{"formula": "NiPt3", "sg": "Pmmm", "xc": "r2SCAN+rVV10", "N(E) within ~0.2 eV of EF [states/eV per atom]": 1.139, "average Fermi velocity [10⁵ m/s]": 3.451, "spin polarization near EF [%]": -43.93, "maximum spin magnetic moment on a single atom [μB]": 1.014}
{"formula": "Mo2GaC", "sg": "R3m", "xc": "r²SCAN", "electron-phonon resistivity at 300 K [micro-ohm cm]": 18.3}
{"formula": "RhIr2InB", "sg": "P4/mmm", "xc": "r²SCAN", "D(EF) [per eV per atom]": 0.52}
{"formula": "2H-WS2", "case": "vanadium incorporated on the tungsten sublattice, growth conditions giving the lowest defect formation energy", "xc": "r2SCAN+rVV10 with HSE06 band edges", "formation energy in the 0 charge state with the Fermi level at the valence band maximum [eV]": 0.30, "formation energy in the -1 charge state with the Fermi level at the valence band maximum [eV]": 0.39}